CdAlAsO [Pca2$_1$, #29] by DFT-PBEsol → conduction-band effective mass 0.10 m_e
Li2SrPbAs2 [P-3m1] by DFT-PBEsol → lowest q = 0 optical phonon frequency ν$_{opt}$ (minus sign if imaginary) 57.11 cm^-1, absorption edge at α = 10 μm⁻¹ 1.102 eV, power reflection coefficient at 589 nm 57.16 %, refractive index at 589 nm 4.421, extinction coefficient κ (λ = 589 nm) 3.449, refractive index at 193 nm 1.127
Ti$_3$VAl$_2$ [P-3m1, #164] by DFT-r2SCAN (remark: metallic, and in good metals electrons carry most of the heat) → B/G ratio 1.56, longitudinal sound velocity 7.03 km/s, shear wave velocity 4.13 km/s, average acoustic velocity 4.58 km/s, T$_{Debye}$ 541 K, κ$_{min}$ 1.3 W/m-K
zeta′-Au$_5$Sn, Lu$_{\mathrm{Au}}$ center (next to 10 Au and 2 Sn), 1 in 20 by DFT-HSE06 → electronic DOS in a window of about ±0.4 eV centered on the Fermi energy 0.268 states/eV per atom
CaAg$_2$Sn$_2$ [I4/mmm, #139] by DFT-r2SCAN → mass density 6.69 g/cm3
YCo$_2$GeN [Cmcm, #63] by DFT-r2SCAN → V$_{zz}$ at the Ge nucleus -3.12 ×10²¹ V/m², germanium electric field gradient (EFG) asymmetry parameter 0.96, Ge quadrupolar coupling constant C$_Q$ (absolute value) 14.8 MHz, highest NQR transition frequency for Ge 2.27 MHz, V$_{zz}$ at the N nucleus 0.47 ×10²¹ V/m², nitrogen electric field gradient (EFG) asymmetry parameter 0.85
TaF4 [Fmmm] by vdW-DF2 → V/N 14.0 Å3/atom
LiPdGaO4 [Imma] by DFT-r2SCAN → closest Li–O contact distance 1.96 Å, closest Ga–O contact distance 1.98 Å, closest Pd–O contact distance 2.01 Å
melt-quenched amorphous La–Hf–O–N (23.6 at.% La, 16.4 at.% Hf, 43.1 at.% O and 16.8 at.% N) by r2SCAN+rVV10 (remark: a learned potential made the glass) → ρ 7.539 g/cm3, modulus of elasticity 102.460 GPa, average cation coordination number 6.129, average bond length 2.348 Å, formation energy per atom -3.108 eV/atom
C4O8N8Cl4 [P21/c] by r2SCAN+rVV10 → energy above the convex hull 821 meV per atom, E$_{coh}$ 3.97 eV/atom, mass density 2.16 g/cm3
TaO(AsO$_4$) [Pnma, #62] by DFT-r2SCAN → elastic modulus c$_{11}$ 225 GPa, elastic modulus c$_{12}$ 77.4 GPa, elastic modulus c$_{13}$ 85.7 GPa, elastic modulus c$_{22}$ 216 GPa, elastic modulus c$_{23}$ 87.0 GPa, elastic modulus c$_{33}$ 167 GPa
Ta$_3$Al$_5$ [Cmmm, #65] by DFT-r2SCAN → imaginary part of the interband dielectric function at 0.5 eV 95, imaginary part of the interband dielectric function at 0.75 eV 56, imaginary part of the interband dielectric function at 1 eV 46, imaginary part of the interband dielectric function at 1.25 eV 32, imaginary part of the interband dielectric function at 1.5 eV 23, imaginary part of the interband dielectric function at 2 eV 19
Sc$_3$AgC [I4/mcm, #140] by DFT-r2SCAN → magnetization 0.036 T, spin polarization at E$_F$ -15 %
Heusler Co2MnSb [Fm-3m] by the RPA on formation and cohesion (on r2SCAN's orbitals) → RPA cohesive energy 3.54 eV/atom
Ca3Pd3Sn8 [C2/m] by DFT-r2SCAN → density of states at the Fermi energy 0.42 per eV per atom
K$_3$YPu$_2$Te$_6$ [C2/m, #12] by r2SCAN+rVV10 → energy above the convex hull 0.0 meV per atom, E$_{coh}$ 3.99 eV/atom, mass density 5.61 g/cm3